Calculated properties

| Crystal | Symmetry | Method | Remark | B/G ratio | P-wave velocity VP [km/s] | Transverse wave speed cT [km/s] | vm [km/s] | Characteristic Debye temperature Θ [K] | Minimal lattice thermal conductivity (k_min) [W/m-K] |
|---|---|---|---|---|---|---|---|---|---|
| BaPdCuSb2 | P4/nmm | r2SCAN | metallic, and in good metals electrons carry most of the heat | 2.42 | 3.78 | 1.95 | 2.19 | 225 | 0.51 |
| Y6As2PS3 | C2/m | r2SCAN | metallic, and in good metals electrons carry most of the heat | 1.49 | 5.84 | 3.48 | 3.85 | 405 | 0.89 |
| Ge2AsTe3 | Immm | r²SCAN+rVV10 | metallic, and in good metals electrons carry most of the heat | 2.67 | 3.70 | 1.85 | 2.08 | 210 | 0.47 |
| MgPdCuSi | F-43m | r2SCAN | metallic, and in good metals electrons carry most of the heat | 4.29 | 5.04 | 2.12 | 2.40 | 298 | 0.90 |
| LaMg2Pd4Al | R-3m | r2SCAN | metallic, and in good metals electrons carry most of the heat | 3.66 | 4.11 | 1.84 | 2.08 | 234 | 0.62 |
| antiperovskite Mn3SnN | - | r2SCAN | metallic, and in good metals electrons carry most of the heat | 1.51 | 4.84 | 2.87 | 3.18 | 396 | 1.0 |
| Pt2HfGa | P63/mmc | r2SCAN | metallic, and in good metals electrons carry most of the heat | 2.73 | 4.38 | 2.17 | 2.44 | 282 | 0.73 |
| Cu2Te2O5Cl2 | P-4 | r2SCAN | - | 1.55 | 3.33 | 1.96 | 2.17 | 251 | 0.61 |
| tetragonal spinel Zn2GeO4 | - | r2SCAN | - | 2.41 | 6.90 | 3.57 | 4.00 | 545 | 1.6 |
| Co3Zn5 | Cmmm | r2SCAN | metallic, and in good metals electrons carry most of the heat | 2.38 | 5.03 | 2.61 | 2.92 | 374 | 1.1 |
| La2Fe2GeSi | P4mm | r2SCAN | metallic, and in good metals electrons carry most of the heat | 2.18 | 4.08 | 2.18 | 2.43 | 262 | 0.61 |
| Ni4Zn3Ga2 | C2/m | r2SCAN | metallic, and in good metals electrons carry most of the heat | 2.80 | 5.19 | 2.55 | 2.87 | 373 | 1.1 |